First-principles data

Formula & Symmetry & System & Functional & Remark & Result \\
\hline
monoclinic K$_2$TeI$_6$ & P2$_1$/c & hydrogen in an interstitial position & HSE06 & - & transition level above valence band (+1/0) 1.31 eV; transition level below conduction band (+1/0) 0.86 eV; transition level above valence band (0/-1) 1.52 eV; transition level below conduction band (0/-1) 0.65 eV \\
Sc2W3O12 & Pbcn & Sc on W's site, site 8d at 0.14 0.4 0.38 & DD-RSH-CAM & - & transition level above valence band (-2/-3) 5.23 eV; transition level below conduction band (-2/-3) 3.02 eV \\
PbTi2O6 & C2/m & Ti on Pb's site & r2SCAN with HSE06 band edges & further charges may be stable & transition level above valence band (+4/0) 1.21 eV; transition level below conduction band (+4/0) 1.01 eV; transition level above valence band (0/-2) 1.85 eV; transition level below conduction band (0/-2) 0.38 eV \\
monoclinic K$_2$Ca$_6$Si$_4$O$_{15}$ & P2/c & hydrogen in an interstitial position & r2SCAN with HSE06 band edges & - & transition level above valence band (+1/-1) 4.25 eV; transition level below conduction band (+1/-1) 2.41 eV \\
triclinic FeSi$_4$As$_4$ & P1 & selenium-on-arsenic substitution, site 1a at 0.16 0.02 0.31 & DD-RSH-CAM & - & transition level above valence band (+1/0) 1.30 eV; transition level below conduction band (+1/0) 0.03 eV \\
zircon-type ScVO$_4$ & - & vacant oxygen site & DD-RSH-CAM & further charges may be stable & transition level above valence band (+1/0) 4.09 eV; transition level below conduction band (+1/0) 1.54 eV \\
Cu2ScGaO4 & P-3m1 & F on O's site, site 2d at 1/3 2/3 0.09 & HSE06 & - & transition level above valence band (+1/0) 2.46 eV; transition level below conduction band (+1/0) 0.06 eV \\
monoclinic GaVO$_4$ & C2/m & vanadium interstitial & HSE06 & - & transition level above valence band (+3/+1) 2.18 eV; transition level below conduction band (+3/+1) 1.53 eV \\